* CoGa4Sc (#63): r²SCAN plasma frequency 4.41 eV, rms Fermi velocity 5.94 ×10⁵ m/s, resistivity times mean free path 15.9 ×10⁻¹⁶ Ω m², lowest plasma frequency 2.98 eV, highest plasma frequency 5.38 eV, resistivity times mean free path along best axis 10.3 ×10⁻¹⁶ Ω m²
* AuGe2Pd8 (#71): r²SCAN plasma frequency 4.36 eV, rms Fermi velocity 5.27 ×10⁵ m/s, resistivity times mean free path 15.2 ×10⁻¹⁶ Ω m², lowest plasma frequency 3.96 eV, highest plasma frequency 4.87 eV, resistivity times mean free path along best axis 13.6 ×10⁻¹⁶ Ω m²
* FeO6PtSr2 (#14): r²SCAN+U plasma frequency 1.86 eV, rms Fermi velocity 2.27 ×10⁵ m/s, resistivity times mean free path 33.8 ×10⁻¹⁶ Ω m², lowest plasma frequency 1.78 eV, highest plasma frequency 1.91 eV, resistivity times mean free path along best axis 31.9 ×10⁻¹⁶ Ω m²
* CaPd8Al4 (I4/mmm): r²SCAN plasma frequency 4.44 eV, rms Fermi velocity 6.30 ×10⁵ m/s, resistivity times mean free path 16.4 ×10⁻¹⁶ Ω m², lowest plasma frequency 4.31 eV, highest plasma frequency 4.69 eV, resistivity times mean free path along best axis 13.9 ×10⁻¹⁶ Ω m²
* CuAgAuAl (F-43m): r²SCAN plasma frequency 8.85 eV, rms Fermi velocity 13.5 ×10⁵ m/s, resistivity times mean free path 8.47 ×10⁻¹⁶ Ω m²
* La2Rh4CuGa3 (P-4m2): r²SCAN plasma frequency 3.05 eV, rms Fermi velocity 3.75 ×10⁵ m/s, resistivity times mean free path 21.4 ×10⁻¹⁶ Ω m², lowest plasma frequency 2.01 eV, highest plasma frequency 3.45 eV, resistivity times mean free path along best axis 16.8 ×10⁻¹⁶ Ω m²
* AmO8Tc2 (#164): r²SCAN+rVV10 plasma frequency 0.75 eV, rms Fermi velocity 1.36 ×10⁵ m/s, resistivity times mean free path 146 ×10⁻¹⁶ Ω m², lowest plasma frequency 0.46 eV, highest plasma frequency 0.86 eV, resistivity times mean free path along best axis 109 ×10⁻¹⁶ Ω m²
* NPPuZn (#166): r²SCAN plasma frequency 1.43 eV, rms Fermi velocity 1.41 ×10⁵ m/s, resistivity times mean free path 40.5 ×10⁻¹⁶ Ω m², lowest plasma frequency 0.96 eV, highest plasma frequency 1.61 eV, resistivity times mean free path along best axis 30.8 ×10⁻¹⁶ Ω m²